Computed values

1. Ti7Sr2O16 (R-3, no. 148), holes: r²SCAN + spin-orbit coupling Seebeck coefficient at 900 K and a carrier concentration of 1e+18 cm⁻³ 834 uV/K, Seebeck coefficient at 900 K and a carrier concentration of 1e+19 cm⁻³ 636 uV/K, Seebeck coefficient at 900 K and a carrier concentration of 1e+20 cm⁻³ 438 uV/K, Seebeck coefficient at 900 K and a carrier concentration of 1e+21 cm⁻³ 240 uV/K
2. MgY2F8 (C2/m, no. 12), electrons: r²SCAN + spin-orbit coupling Seebeck coefficient at 900 K and a carrier concentration of 1e+18 cm⁻³ -768 uV/K, Seebeck coefficient at 900 K and a carrier concentration of 1e+19 cm⁻³ -570 uV/K, Seebeck coefficient at 900 K and a carrier concentration of 1e+20 cm⁻³ -375 uV/K, Seebeck coefficient at 900 K and a carrier concentration of 1e+21 cm⁻³ -203 uV/K